Simulation summary

Calculations on a neutral Cu-on-Mo antisite (next to 12 Al) in ordered W0.5Mo1.5CuAl5 (space group Cmmm, no. 65) (32-atom cell, from the pure elements) with MACE-MPA-0 (machine-learned potential) yield a formation energy of 1.08 eV.
Calculations on In2GaP3 (space group R3) with WC (remark: doubtful: it includes the strain energy of another functional's geometry) yield a formation energy of -0.25 eV/atom.